At the DFT (r2SCAN) level, Zn₂AuPt₃ (space group P4/mmm) shows a Pt 5d electron count per atom (filled states) of 9.3, an occupied Pt 5d band center relative to the Fermi level of -3.01 eV, an Au 5d electron count per atom (filled states) of 9.7, an occupied Au 5d band center relative to the Fermi level of -4.14 eV, a Zn 3d electron count per atom (filled states) of 10 and an occupied Zn 3d band center relative to the Fermi level of -7.25 eV.

According to DFT (r2SCAN), In₂La₂Ca₂N (space group I4₁/amd) has an average interband ε₂ between 800 and 2500 nm of 20.

At the r²SCAN+rVV10 level, CdAcKSe₃ (space group P2₁/m) shows a Cd–Se nearest-neighbor distance of 2.59 Å, an Ac–Se nearest-neighbor distance of 3.07 Å and a K–Se nearest-neighbor distance of 3.34 Å.

According to DFT (r2SCAN), Ga₂Se₃O₁₂ (space group R-3) (T = 300 K) has a κ_L along a in a single 100 nm grain of 1.3 W/m·K, an intragrain lattice thermal conductivity along b for a grain size of 100 nm of 1.3 W/m·K and a κ_L ∥ c (within one 100 nm grain) of 1.3 W/m·K.

At the r²SCAN+rVV10 level, P42/mnm RuO2(100) on P-4m2 Si3Ge(112) [diamond structure (110)] (remark: this method failed a lab check: work of separation) shows an interfacial work of separation of 2.96 J/m^2.

At the r²SCAN+rVV10 level, Au (100)/TlBr (110), fit 3 (remark: this method failed a lab check: work of separation) shows an interfacial work of separation of 0.801 J/m^2.

According to r²SCAN+rVV10 with HSE06 band edges, MgF₂ (100) on BaGeF₆ (11-20) has a VBM of MgF₂ relative to BaGeF₆ of 0.254 eV and a CBM of MgF₂ relative to BaGeF₆ of 1.33 eV.

At the DFT (r2SCAN) level, K₂MgSe₂O₆ (space group R-3m) (T = 300 K) shows a median MFP of heat-carrying phonons of 4.9 nm, a median heat-carrier speed of 2.6 km/s and a median lifetime of the phonons responsible for heat conduction of 1.9 ps.